| formula | symmetry | method | energy above hull [meV/atom] | cohesive energy [eV/atom] | states at Fermi level [per eV per atom] | unenhanced Sommerfeld coefficient [mJ/(mol K²)] | density [g/cm³] |
|---|---|---|---|---|---|---|---|
| Ba5NiAg | No. 15 | r2SCAN | 75 | 2.53 | 0.81 | 13.30 | 4.02 |